When monoclinic AgTiTeO$_6$ (C2/c, #15) is calculated with r²SCAN, the elastic constant (C11) is 255 GPa, the elastic constant (C12) is 121 GPa, the elastic constant (C13) is 56.4 GPa, the elastic constant (C22) is 197 GPa, the elastic constant (C23) is 33.8 GPa and the elastic constant (C33) is 108 GPa.

We ran r²SCAN+rVV10 on Ba5SrS6 (C2/m) and found that its elastic constant (C46) is 12.2 GPa.

We ran r²SCAN on TaPd2Au6 (C2/m) and found that its elastic constant (C11) is 191 GPa, its elastic constant (C12) is 145 GPa, its elastic constant (C13) is 140 GPa, its elastic constant (C22) is 211 GPa, its elastic constant (C23) is 165 GPa and its elastic constant (C33) is 206 GPa.

We ran r²SCAN on Sr2AgAu (P21/m) and found that its elastic constant (C44) is 19.8 GPa, its elastic constant (C55) is 15.7 GPa, its elastic constant (C66) is 21.4 GPa, its elastic constant (C15) is -0.8 GPa, its elastic constant (C25) is -0.9 GPa and its elastic constant (C35) is 2.4 GPa.

When monoclinic CdC$_5$ONH$_5$Cl$_2$ (C2/c, #15) is calculated with r²SCAN+rVV10 (remark: elastically unstable), the elastic constant (C46) is -1.6 GPa.

When tetragonal NbV$_2$Mo$_3$ intermetallic (P4/mmm, #123) is calculated with r²SCAN, the elastic constant (C11) is 388 GPa, the elastic constant (C12) is 152 GPa, the elastic constant (C13) is 153 GPa, the elastic constant (C33) is 396 GPa, the elastic constant (C44) is 40.9 GPa and the elastic constant (C66) is 40.2 GPa.

We ran r²SCAN+rVV10 on triclinic C$_{18}$H$_{32}$Cl$_2$N$_{12}$O$_4$Zn (P$\bar{1}$, #2) and found that its elastic constant (C11) is 20.5 GPa, its elastic constant (C12) is 8.9 GPa, its elastic constant (C13) is 12.5 GPa, its elastic constant (C22) is 14.1 GPa, its elastic constant (C23) is 12.3 GPa and its elastic constant (C33) is 20.6 GPa.

When RbSrCl3 (Pnma, orthorhombic) is calculated with r²SCAN+rVV10, the elastic constant (C44) is 6.0 GPa, the elastic constant (C55) is 12.4 GPa and the elastic constant (C66) is 9.4 GPa.

We ran r²SCAN+U on monoclinic BaMn(AsO$_4$)$_2$ (C2/m, #12) and found that its elastic constant (C11) is 104 GPa, its elastic constant (C12) is 48.7 GPa, its elastic constant (C13) is 26.2 GPa, its elastic constant (C22) is 212 GPa, its elastic constant (C23) is 48.6 GPa and its elastic constant (C33) is 113 GPa.

When hexagonal Sc$_3$Cu$_4$Sn$_2$ intermetallic (P$\bar{6}$2m, #189) is calculated with r²SCAN, the elastic constant (C11) is 152 GPa, the elastic constant (C12) is 61.3 GPa, the elastic constant (C13) is 74.9 GPa, the elastic constant (C33) is 154 GPa and the elastic constant (C44) is 61.0 GPa.

We ran r²SCAN on triclinic Mn$_6$Ga$_{29}$ intermetallic (P$\bar{1}$, #2) and found that its elastic constant (C11) is 152 GPa, its elastic constant (C12) is 45.6 GPa, its elastic constant (C13) is 39.0 GPa, its elastic constant (C22) is 130 GPa, its elastic constant (C23) is 46.1 GPa and its elastic constant (C33) is 152 GPa.

We ran r²SCAN on Y6Au5Ga (Immm) and found that its elastic constant (C44) is 36.7 GPa, its elastic constant (C55) is 29.5 GPa and its elastic constant (C66) is 39.3 GPa.

When monoclinic BaSr$_2$Al$_2$Sb$_4$ (barium strontium aluminum antimonide) (C2/m, #12) is calculated with r²SCAN+rVV10, the elastic constant (C11) is 68.0 GPa, the elastic constant (C12) is 19.4 GPa, the elastic constant (C13) is 11.5 GPa, the elastic constant (C22) is 67.5 GPa, the elastic constant (C23) is 27.2 GPa and the elastic constant (C33) is 62.3 GPa.

We ran r²SCAN+U on double perovskite Mn$_2$CrSbO$_6$ and found that its elastic constant (C44) is 84.3 GPa, its elastic constant (C55) is 84.6 GPa, its elastic constant (C66) is 104 GPa, its elastic constant (C15) is 2.2 GPa, its elastic constant (C25) is -3.0 GPa and its elastic constant (C35) is 8.9 GPa.

When monoclinic CsMgCl$_3$·6H$_2$O (C2/c, #15) is calculated with r²SCAN, the elastic constant (C11) is 26.4 GPa, the elastic constant (C12) is 14.2 GPa, the elastic constant (C13) is 10.2 GPa, the elastic constant (C22) is 32.7 GPa, the elastic constant (C23) is 12.2 GPa and the elastic constant (C33) is 33.1 GPa.

We ran r²SCAN on monoclinic CsS$_2$O$_4$ (P2$_1$/c, #14) and found that its elastic constant (C44) is 4.1 GPa, its elastic constant (C55) is 6.4 GPa, its elastic constant (C66) is 7.3 GPa, its elastic constant (C15) is 3.2 GPa, its elastic constant (C25) is 0.4 GPa and its elastic constant (C35) is -1.0 GPa.

We ran r²SCAN+U+rVV10 on CoMnO4 (C2/m) and found that its elastic constant (C11) is 57.9 GPa, its elastic constant (C12) is 39.4 GPa, its elastic constant (C13) is 72.0 GPa, its elastic constant (C22) is 360 GPa, its elastic constant (C23) is 61.2 GPa and its elastic constant (C33) is 231 GPa.

When tetragonal Mn$_4$Co$_3$Rh intermetallic (I4/mmm, #139) is calculated with r²SCAN, the elastic constant (C11) is 349 GPa, the elastic constant (C12) is 89.8 GPa, the elastic constant (C13) is 147 GPa, the elastic constant (C33) is 290 GPa, the elastic constant (C44) is 128 GPa and the elastic constant (C66) is 74.5 GPa.

When VCo4Pt (P6/mmm) is calculated with r²SCAN, the elastic constant (C11) is 335 GPa, the elastic constant (C12) is 122 GPa, the elastic constant (C13) is 113 GPa, the elastic constant (C33) is 421 GPa and the elastic constant (C44) is 69.4 GPa.

We ran r²SCAN on orthorhombic Pd$_5$In$_3$ intermetallic (Cmmm, #65) and found that its elastic constant (C44) is 33.9 GPa, its elastic constant (C55) is 54.4 GPa and its elastic constant (C66) is 65.2 GPa.

We ran r²SCAN+rVV10 on triclinic C$_8$H$_5$BrO$_4$ (P$\bar{1}$, #2) and found that its elastic constant (C24) is 7.5 GPa, its elastic constant (C25) is 7.6 GPa, its elastic constant (C26) is 2.0 GPa, its elastic constant (C34) is 13.7 GPa, its elastic constant (C35) is 18.5 GPa and its elastic constant (C36) is 9.0 GPa.

We ran r²SCAN+U on monoclinic SrNiP$_2$O$_7$ (P2$_1$/c, #14) and found that its elastic constant (C46) is -9.6 GPa.

We ran r²SCAN on rhombohedral Sc$_4$NiPdCu$_2$ intermetallic (R$\bar{3}$m, #166) and found that its elastic constant (C11) is 163 GPa, its elastic constant (C12) is 82.3 GPa, its elastic constant (C13) is 77.7 GPa, its elastic constant (C33) is 166 GPa, its elastic constant (C44) is 38.6 GPa and its elastic constant (C14) is -4.3 GPa.

When monoclinic Mg$_8$Rh$_2$Ga intermetallic (C2/m, #12) is calculated with r²SCAN, the elastic constant (C46) is 6.9 GPa.

When monoclinic PbTi$_2$O$_6$ (lead titanium oxide) (C2/m, #12) is calculated with r²SCAN, the elastic constant (C46) is 5.7 GPa.

We ran r²SCAN on tetragonal Nb$_2$RuPdSn$_2$ intermetallic (I$\bar{4}$2d, #122) and found that its elastic constant (C11) is 240 GPa, its elastic constant (C12) is 121 GPa, its elastic constant (C13) is 121 GPa, its elastic constant (C33) is 244 GPa, its elastic constant (C44) is 69.3 GPa and its elastic constant (C66) is 67.1 GPa.

We ran r²SCAN on monoclinic Y$_3$Ru$_2$Ge$_4$ (yttrium ruthenium germanide) (C2/m, #12) and found that its elastic constant (C11) is 159 GPa, its elastic constant (C12) is 92.1 GPa, its elastic constant (C13) is 55.0 GPa, its elastic constant (C22) is 191 GPa, its elastic constant (C23) is 62.4 GPa and its elastic constant (C33) is 223 GPa.

We ran r²SCAN on YSc2Zn (Immm) and found that its elastic constant (C44) is 29.9 GPa, its elastic constant (C55) is 49.4 GPa and its elastic constant (C66) is 46.0 GPa.

We ran r²SCAN on hexagonal Co$_6$CuP$_4$ (cobalt copper phosphide) (P$\bar{6}$m2, #187) and found that its elastic constant (C11) is 384 GPa, its elastic constant (C12) is 155 GPa, its elastic constant (C13) is 163 GPa, its elastic constant (C33) is 318 GPa and its elastic constant (C44) is 91.0 GPa.

We ran r²SCAN on hexagonal NdPO$_4$ (P6$_2$22, #180) and found that its elastic constant (C11) is 176 GPa, its elastic constant (C12) is 63.0 GPa, its elastic constant (C13) is 59.7 GPa, its elastic constant (C33) is 252 GPa and its elastic constant (C44) is 42.9 GPa.

We ran r²SCAN on rhombohedral Ta$_2$VCr$_3$ intermetallic (R$\bar{3}$m, #166) and found that its elastic constant (C11) is 392 GPa, its elastic constant (C12) is 188 GPa, its elastic constant (C13) is 171 GPa, its elastic constant (C33) is 388 GPa, its elastic constant (C44) is 90.9 GPa and its elastic constant (C14) is 2.7 GPa.

When Ca5Rh2 (C2/c) is calculated with r²SCAN, the elastic constant (C46) is -0.8 GPa.